Computed values

With DFT-r2SCAN, we obtain for CaBe2Ge2-type TbIr2Si2 an energy of formation of -1.16 eV/atom.
Calculations on Sr2NdSbO6 (space group P21/c) with DFT-r2SCAN yield a rms displacement along one axis at 298 K (Sr) of 0.089 Å, a rms displacement along one axis at 298 K (Nd) of 0.067 Å, a rms displacement along one axis at 298 K (Sb) of 0.055 Å and a rms displacement along one axis at 298 K (O) of 0.094 Å.
With HSE06+SOC, we obtain for valence-band holes in rubidium tetrafluoroaluminate (space group P4/mmm, #123) a Seebeck coefficient at 600 K (doping 1e+18 per cm³) of 868 μV/K, a Seebeck coefficient at 600 K (doping 1e+19 per cm³) of 670 μV/K, a Seebeck coefficient at 600 K (doping 1e+20 per cm³) of 471 μV/K and a Seebeck coefficient at 600 K (doping 1e+21 per cm³) of 275 μV/K.
Calculations on Cs3NpPu3Te8 (space group R-3m, #166) with r2SCAN+rVV10 yield a site moments (Np) of 3.34 μB and a site moments (Pu) of 4.96 μB.
With MS-PBEl, we obtain for Sc3Zn4 (space group I4/mmm, #139) a density of states within about 0.2 eV of the Fermi level of 0.798 states/eV per atom.
Calculations on ordered Ge0.5Si0.5O2 (space group Pc, #7) with DFT-r2SCAN (remark: doubtful) yield a hole mass (harmonic mean over directions) of 3.614 m_e.
With r2SCAN+rVV10 shifted to the HSE06 gap, we obtain for KCrP2Se5S2 (space group C2, #5) a computed onset above band gap of 0.00 eV, an onset of direct absorption at 10 per μm of 2.94 eV, a direct absorption at 589 nm of 0.00 per μm and an efficiency of an ideal solar cell 0.5 μm thick by direct absorption of 9.3 %.
Calculations on CsRb2IrBr6 (space group Pmmn) with r2SCAN+rVV10 yield an energy of formation of -1.31 eV/atom.
Calculations on Cs2PtIClBr2 (space group Pm) with r2SCAN+D3(BJ) yield a static permittivity of 4.9.
Calculations on Pb3Zr2TiO9 (space group P3m1) with DFT-r2SCAN yield a mean longitudinal polar phonon of 59 meV.
Calculations on the ordered Zr0.75Ti0.25N(100) surface (space group Pm-3m, #221) (outermost layer ZrTiN2, subsurface Zr2N2 and, on the other side, outermost layer Zr2N2, subsurface ZrTiN2) with DFT-r2SCAN yield a mean surface energy of 1.53 J/m² and a mean tensile surface stress averaged over directions of 3.3 N/m.
Calculations on S on Hg's site in HgZnS2 (space group Pmn21) with r2SCAN with HSE06 band edges (remark: further charges may be stable) yield a unpaired electrons (charge +2) of 0.00, a unpaired electrons (charge +1) of 1, a unpaired electrons (charge 0) of 0.00 and a unpaired electrons (charge -2) of 0.00.